DFT (r2SCAN) predicts that monoclinic barium gold tin antimonide (Ba2Au6SnSb) (C2/m) has a distance to the convex hull of 115 meV atom⁻¹, an E_coh of 3.56 eV atom⁻¹, a DOS at EF of 0.36 per eV per atom, an unenhanced Sommerfeld coefficient γ of 8.6 mJ/(mol K²), a ρ of 10.53 g cm⁻³ and a formation energy E_f calculated with spin–orbit coupling (SOC) of -0.514 eV atom⁻¹.